Computed values

TaRh5Al4 in P4/mmm; DFT (r2SCAN); electric field gradient (EFG) Vzz at tantalum nuclei: -1.76 ×10²¹ V/m²; ηQ(Ta): 0.00; absolute value of the nuclear quadrupole coupling constant of tantalum: 135 MHz; highest ν_NQR(Ta): 28.9 MHz
Tm2Co2Al in Immm; DFT (r2SCAN); electric field gradient (EFG) Vzz at cobalt nuclei: 1.65 ×10²¹ V/m²; ηQ(Co): 0.15; absolute value of the nuclear quadrupole coupling constant of cobalt: 16.7 MHz; highest ν_NQR(Co): 3.58 MHz; electric field gradient (EFG) Vzz at aluminum nuclei: 2.89 ×10²¹ V/m²; ηQ(Al): 0.77
Ti5Cu2Ga5 in C2/m; DFT (r2SCAN); electric field gradient (EFG) Vzz at copper nuclei: 2.01 ×10²¹ V/m²; ηQ(Cu): 0.41; absolute value of the nuclear quadrupole coupling constant of copper: 10.7 MHz; highest ν_NQR(Cu): 5.49 MHz
Zr2TiNiIr2Al3 in Amm2; DFT (r2SCAN); electric field gradient (EFG) Vzz at zirconium nuclei: 6.49 ×10²¹ V/m²; ηQ(Zr): 0.31; absolute value of the nuclear quadrupole coupling constant of zirconium: 27.6 MHz; highest ν_NQR(Zr): 8.13 MHz; electric field gradient (EFG) Vzz at titanium nuclei: 3.68 ×10²¹ V/m²; ηQ(Ti): 0.22
Ir₃BiBa₂O₁₂ in C2/m, #12; DFT (r2SCAN); electric field gradient (EFG) Vzz at barium nuclei: -10.8 ×10²¹ V/m²; ηQ(Ba): 0.08; absolute value of the nuclear quadrupole coupling constant of barium: 61.5 MHz; highest ν_NQR(Ba): 30.8 MHz; electric field gradient (EFG) Vzz at bismuth nuclei: -29.8 ×10²¹ V/m²; ηQ(Bi): 0.04
ZnPt₄La₂Sb₃ in P4̄m2, #115; DFT (r2SCAN); electric field gradient (EFG) Vzz at lanthanum nuclei: -2.04 ×10²¹ V/m²; absolute value of the nuclear quadrupole coupling constant of lanthanum: 10.1 MHz; highest ν_NQR(La): 2.17 MHz; electric field gradient (EFG) Vzz at zinc nuclei: 0.32 ×10²¹ V/m²; ηQ(Zn): 0.00
PdIr₃La₂Ge₄ in P4̄m2, #115; DFT (r2SCAN); electric field gradient (EFG) Vzz at lanthanum nuclei: 5.24 ×10²¹ V/m²; ηQ(La): 0.53; absolute value of the nuclear quadrupole coupling constant of lanthanum: 26.1 MHz; highest ν_NQR(La): 5.43 MHz; electric field gradient (EFG) Vzz at palladium nuclei: 5.95 ×10²¹ V/m²; ηQ(Pd): 0.00
KTl₃Se₂O₆ in C2/m, #12; DFT (r2SCAN); electric field gradient (EFG) Vzz at potassium nuclei: 2.66 ×10²¹ V/m²; ηQ(K): 0.55; absolute value of the nuclear quadrupole coupling constant of potassium: 3.88 MHz; highest ν_NQR(K): 2.04 MHz; electric field gradient (EFG) Vzz at selenium nuclei: -33.0 ×10²¹ V/m²; ηQ(Se): 0.05
TlBiMgBr6 in P-31c; r2SCAN+rVV10; electric field gradient (EFG) Vzz at magnesium nuclei: -0.10 ×10²¹ V/m²; ηQ(Mg): 0.00; absolute value of the nuclear quadrupole coupling constant of magnesium: 0.479 MHz; highest ν_NQR(Mg): 0.144 MHz; electric field gradient (EFG) Vzz at bromine nuclei: -17.8 ×10²¹ V/m²; ηQ(Br): 0.93
C10H12Cl2CuN4O2 in P-1; r2SCAN+rVV10; electric field gradient (EFG) Vzz at copper nuclei: -12.7 ×10²¹ V/m²; ηQ(Cu): 0.25; absolute value of the nuclear quadrupole coupling constant of copper: 67.6 MHz; highest ν_NQR(Cu): 34.2 MHz
NpTlLiF₆ in P3̄1c, #163; r2SCAN+U; electric field gradient (EFG) Vzz at lithium nuclei: -0.073 ×10²¹ V/m²; ηQ(Li): 0.00; absolute value of the nuclear quadrupole coupling constant of lithium: 0.070 MHz; highest ν_NQR(Li): 0.035 MHz; electric field gradient (EFG) Vzz at thallium nuclei: -5.05 ×10²¹ V/m²; ηQ(Tl): 0.00
Ca5PbS6 in C2/m; DFT (r2SCAN); electric field gradient (EFG) Vzz at lead nuclei: 1.26 ×10²¹ V/m²; ηQ(Pb): 0.17
Co₂YGeC in Cmcm, #63; DFT (r2SCAN); electric field gradient (EFG) Vzz at germanium nuclei: 5.48 ×10²¹ V/m²; ηQ(Ge): 0.24; absolute value of the nuclear quadrupole coupling constant of germanium: 26.0 MHz; highest ν_NQR(Ge): 4.31 MHz; electric field gradient (EFG) Vzz at carbon nuclei: -2.99 ×10²¹ V/m²; ηQ(C): 0.50
LiHF₂ in R3̄m, #166; DFT (r2SCAN); electric field gradient (EFG) Vzz at lithium nuclei: 0.00 ×10²¹ V/m²; electric field gradient (EFG) Vzz at hydrogen nuclei: 0.87 ×10²¹ V/m²; ηQ(H): 0.00; absolute value of the nuclear quadrupole coupling constant of hydrogen: 0.060 MHz; highest ν_NQR(H): 0.045 MHz; electric field gradient (EFG) Vzz at fluorine nuclei: 10.4 ×10²¹ V/m²
Ca2Ni4SnAs3 in P-4m2; DFT (r2SCAN); electric field gradient (EFG) Vzz at calcium nuclei: 0.87 ×10²¹ V/m²; ηQ(Ca): 0.95; absolute value of the nuclear quadrupole coupling constant of calcium: 0.859 MHz; highest ν_NQR(Ca): 0.166 MHz; electric field gradient (EFG) Vzz at tin nuclei: -21.2 ×10²¹ V/m²; ηQ(Sn): 0.00
MnIr6In5 in Cmmm; DFT (r2SCAN); electric field gradient (EFG) Vzz at manganese nuclei: 0.13 ×10²¹ V/m²; absolute value of the nuclear quadrupole coupling constant of manganese: 1.01 MHz; highest ν_NQR(Mn): 0.276 MHz
Cr₄FeNiS₈ in F4̄3m, #216; DFT (r2SCAN); electric field gradient (EFG) Vzz at nickel nuclei: -13.9 ×10²¹ V/m²; ηQ(Ni): 0.00; absolute value of the nuclear quadrupole coupling constant of nickel: 54.3 MHz; highest ν_NQR(Ni): 27.2 MHz; electric field gradient (EFG) Vzz at iron nuclei: 1.78 ×10²¹ V/m²; ηQ(Fe): 0.00
CdPdCl4 in P21/c; r2SCAN+rVV10; electric field gradient (EFG) Vzz at cadmium nuclei: -7.84 ×10²¹ V/m²; ηQ(Cd): 0.39
SnPtNb₂ in P4/mmm, #123; DFT (r2SCAN); electric field gradient (EFG) Vzz at niobium nuclei: -5.19 ×10²¹ V/m²; absolute value of the nuclear quadrupole coupling constant of niobium: 40.2 MHz; highest ν_NQR(Nb): 6.66 MHz; electric field gradient (EFG) Vzz at tin nuclei: -13.3 ×10²¹ V/m²; ηQ(Sn): 0.00
CaYMg17 in R3m; DFT (r2SCAN); electric field gradient (EFG) Vzz at calcium nuclei: 0.33 ×10²¹ V/m²; ηQ(Ca): 0.00; absolute value of the nuclear quadrupole coupling constant of calcium: 0.330 MHz; highest ν_NQR(Ca): 0.071 MHz; electric field gradient (EFG) Vzz at yttrium nuclei: 0.91 ×10²¹ V/m²; ηQ(Y): 0.00
Mn₅NiO₁₂ in C2/m, #12; r2SCAN+U+rVV10; electric field gradient (EFG) Vzz at nickel nuclei: -3.55 ×10²¹ V/m²; ηQ(Ni): 0.00; absolute value of the nuclear quadrupole coupling constant of nickel: 13.9 MHz; highest ν_NQR(Ni): 6.96 MHz
arsenopyrite-type FeSbS; DFT (r2SCAN); electric field gradient (EFG) Vzz at iron nuclei: -5.04 ×10²¹ V/m²; ηQ(Fe): 0.21; electric field gradient (EFG) Vzz at antimony nuclei: 34.4 ×10²¹ V/m²; ηQ(Sb): 0.20; absolute value of the nuclear quadrupole coupling constant of antimony: 452 MHz; highest ν_NQR(Sb): 134 MHz
AlMnRb₂Se₄ in Fddd, #70; r2SCAN+rVV10; electric field gradient (EFG) Vzz at rubidium nuclei: 3.18 ×10²¹ V/m²; ηQ(Rb): 0.45; absolute value of the nuclear quadrupole coupling constant of rubidium: 10.2 MHz; highest ν_NQR(Rb): 5.30 MHz; electric field gradient (EFG) Vzz at manganese nuclei: 0.50 ×10²¹ V/m²; ηQ(Mn): 0.69
GaTl₄I₅ in I4, #79; r2SCAN+rVV10; electric field gradient (EFG) Vzz at thallium nuclei: 1.34 ×10²¹ V/m²; ηQ(Tl): 0.45; electric field gradient (EFG) Vzz at gallium nuclei: 1.35 ×10²¹ V/m²; ηQ(Ga): 0.00; absolute value of the nuclear quadrupole coupling constant of gallium: 5.59 MHz; highest ν_NQR(Ga): 2.80 MHz
Cu₂RhZr in I4/mmm, #139; DFT (r2SCAN); electric field gradient (EFG) Vzz at zirconium nuclei: 1.92 ×10²¹ V/m²; ηQ(Zr): 0.00; absolute value of the nuclear quadrupole coupling constant of zirconium: 8.17 MHz; highest ν_NQR(Zr): 2.45 MHz; electric field gradient (EFG) Vzz at rhodium nuclei: -15.3 ×10²¹ V/m²; ηQ(Rh): 0.00
NbRuRhGe in I-4m2; DFT (r2SCAN); electric field gradient (EFG) Vzz at niobium nuclei: -4.15 ×10²¹ V/m²; ηQ(Nb): 0.00; absolute value of the nuclear quadrupole coupling constant of niobium: 32.1 MHz; highest ν_NQR(Nb): 5.36 MHz; electric field gradient (EFG) Vzz at ruthenium nuclei: -1.01 ×10²¹ V/m²; ηQ(Ru): 0.00
Li₃AlB₂O₆ in P1̄, #2; DFT (r2SCAN); electric field gradient (EFG) Vzz at aluminum nuclei: -1.78 ×10²¹ V/m²; ηQ(Al): 0.71; absolute value of the nuclear quadrupole coupling constant of aluminum: 6.30 MHz; highest ν_NQR(Al): 1.75 MHz
Fe₂Nd₅B₆ in R3̄m, #166; DFT (r2SCAN); electric field gradient (EFG) Vzz at iron nuclei: 5.25 ×10²¹ V/m²; ηQ(Fe): 0.16; electric field gradient (EFG) Vzz at boron nuclei: 0.49 ×10²¹ V/m²; ηQ(B): 0.03; absolute value of the nuclear quadrupole coupling constant of boron: 0.477 MHz; highest ν_NQR(B): 0.239 MHz
AlCuLaSrO₅ in Pbcm, #57; r2SCAN+U; electric field gradient (EFG) Vzz at strontium nuclei: -7.03 ×10²¹ V/m²; ηQ(Sr): 0.24; absolute value of the nuclear quadrupole coupling constant of strontium: 51.8 MHz; highest ν_NQR(Sr): 8.60 MHz; electric field gradient (EFG) Vzz at lanthanum nuclei: -21.3 ×10²¹ V/m²; ηQ(La): 0.09
Ga₅CoTm in P4/mmm, #123; DFT (r2SCAN); electric field gradient (EFG) Vzz at cobalt nuclei: -0.31 ×10²¹ V/m²; ηQ(Co): 0.00; absolute value of the nuclear quadrupole coupling constant of cobalt: 3.15 MHz; highest ν_NQR(Co): 0.674 MHz
VInF₆ in P3̄1c, #163; r2SCAN+U; electric field gradient (EFG) Vzz at indium nuclei: -2.40 ×10²¹ V/m²; ηQ(In): 0.00; absolute value of the nuclear quadrupole coupling constant of indium: 44.7 MHz; highest ν_NQR(In): 7.45 MHz; electric field gradient (EFG) Vzz at vanadium nuclei: 8.12 ×10²¹ V/m²; ηQ(V): 0.00
InZnON in Pmc2₁, #26; DFT (r2SCAN); electric field gradient (EFG) Vzz at zinc nuclei: -8.07 ×10²¹ V/m²; ηQ(Zn): 0.46; absolute value of the nuclear quadrupole coupling constant of zinc: 23.8 MHz; highest ν_NQR(Zn): 6.88 MHz; electric field gradient (EFG) Vzz at indium nuclei: -16.3 ×10²¹ V/m²; ηQ(In): 0.65